Calculated properties

We ran r2SCAN+rVV10 on Ca5Se4S [Immm] and found that its shear modulus μ is 38.5 GPa, its Young's modulus (Y) is 93.9 GPa, its Poisson ratio is 0.22, its calculated density is 3.62 g/cm3, its modulus of hydrostatic compression is 55.5 GPa and its elastic anisotropy index Aᵁ is 0.37.
Measurements on MoSe2 (P63/mmc) find a band gap of 1.1 eV (2H, indirect). We ran HSE06 on 2H-MoSe2 [P63/mmc] and found that its theoretical band gap is 1.4 eV.
We ran r2SCAN + SOC on mobile holes (h⁺) in SrHfF6 [P2_1/c, monoclinic] (remark: The holes are so heavy that they may hop rather than move in bands, which the calculation assumes) and found that its 600 K Seebeck coefficient when doped to 1e+18 carriers per cubic centimeter is 898 uV/K, its 600 K Seebeck coefficient when doped to 1e+19 carriers per cubic centimeter is 700 uV/K, its 600 K Seebeck coefficient when doped to 1e+20 carriers per cubic centimeter is 502 uV/K and its 600 K Seebeck coefficient when doped to 1e+21 carriers per cubic centimeter is 304 uV/K.
We ran r2SCAN+rVV10 on SrSn3Te4 [R-3m] and found that its shear modulus μ is 28 GPa and its Young's modulus (Y) is 68 GPa.
We ran r2SCAN+U on CrMoO3 [R-3, rhombohedral] and found that its calculated density is 6.02 g/cm3 and its signed distance to the hull of all other phases (positive above) is 2 meV atom⁻¹.
We ran r2SCAN on AgIn5Ga [C2/c, monoclinic] and found that its Ag 4d electron count per atom (filled states) is 9.7, its occupied Ag 4d band center relative to the Fermi level is -5.46 eV, its In 5s electron count per atom (filled states) is 1.3, its occupied In 5s band center relative to the Fermi level is -4.83 eV, its In 5p electron count per atom (filled states) is 1.8 and its occupied In 5p band center relative to the Fermi level is -3.55 eV.
When Y4MgRu3 [P4/mmm] is calculated with r2SCAN, the average Bader volume per Y atom is 15.9 Å³, the average Bader volume per Mg atom is 11.5 Å³ and the average Bader volume per Ru atom is 30.9 Å³.
We ran r2SCAN + SOC on holes in CuGaTe2 [R3m] (remark: The undoped crystal's own electrons and holes change the coefficient by 10 μV/K or more up to 10²⁰ per cm³ at 300 K, up to 10²¹ at 600 K and up to 10²¹ at 900 K, and the second set's often at heavier doping and lower temperature too. Those values, of which some even have their sign reversed, hang on the overlap, and on giving electrons and holes the same relaxation time. r2SCAN can close a real gap. HSE06 gives these bands no gap) and found that its 300 K Seebeck coefficient when doped to 1e+18 carriers per cubic centimeter is -14 uV/K, its 300 K Seebeck coefficient when doped to 1e+19 carriers per cubic centimeter is -14 uV/K, its 300 K Seebeck coefficient when doped to 1e+20 carriers per cubic centimeter is -9 uV/K and its 300 K Seebeck coefficient when doped to 1e+21 carriers per cubic centimeter is 24 uV/K.
As measured, Cs2CdSn3Se8 (P212121) has a band gap of 2.16 eV (orthorhombic). We ran MS2 on Cs2CdSn3Se8 [P2_12_12_1, orthorhombic] and found that its theoretical band gap is 1.6 eV.
We ran r2SCAN on CaZrN2 [R-3m, rhombohedral] and found that its single-axis rms displacement u_rms (Ca, 0 K) is 0.043 Å, its single-axis rms displacement u_rms (Zr, 0 K) is 0.034 Å and its single-axis rms displacement u_rms (N, 0 K) is 0.054 Å.
We ran r2SCAN on YRhPt4 [Cmmm] and found that its Fermi-level DOS projected onto Y 4d orbitals (per eV per Y atom) is 0.16, its Fermi-level DOS projected onto Pt 5d orbitals (per eV per Pt atom) is 0.48 and its Fermi-level DOS projected onto Rh 4d orbitals (per eV per Rh atom) is 0.88.
We ran r2SCAN on Y6C2AsSe3 [C2/m, monoclinic] and found that its product of resistivity and electron mean free path along the least favourable axis is 51.6 ×10⁻¹⁶ Ω m².
We ran r2SCAN on MnSn2O6 [P4_2/mnm, tetragonal] and found that its maximum atomic magnetic moment μ_max is 2.55 μ_B, its saturation magnetization is 0.35 T and its ferromagnetic stabilization energy relative to the lowest competing magnetic order is 3 meV per magnetic atom.
When a titanium–oxygen divacancy (V_{Ti}–V_{O}) in rutile TiO2 is calculated with HSE06 (remark: sensitive to the host's soft mode; the host may rearrange around v_O–v_Ti(+2); a lower state of v_O–v_Ti(+2) may be missing; the host may rearrange around v_Ti(0)), the association energy (energy cost of separating the pair) for Fermi level at the host's own trapped hole's level is 0.24 eV.
When ZrFe2B2 [I4/mmm, tetragonal] is calculated with r2SCAN, the net magnetization is 0.8 Bohr magnetons per atom.
When Pt2Mo-type MoNi2 [Immm] is calculated with r2SCAN+rVV10, the shear modulus μ is 106 GPa and the Young's modulus (Y) is 281 GPa.